DFT results

[LDA] tetragonal SnGe3 [P-4m2]: density of states within about 0.2 eV of the Fermi level = 0.067 states/eV per atom